First-principles data

Formula & Space group & System & Functional & Remark & Formation energy with Fermi level in mid gap [eV] \\
\hline
cristobalite-like GeSe2 & I-42d & Sb on Ge's site, in the growth that favours it most & r2SCAN+rVV10 with HSE06 band edges & - & 1.00 \\
La3GaO6 & Cmc21 & Mg on La's site, site 8b at 0.19 0.39 0.04, in the growth that favours it most & r2SCAN with HSE06 band edges & further charges may be stable & 0.92 \\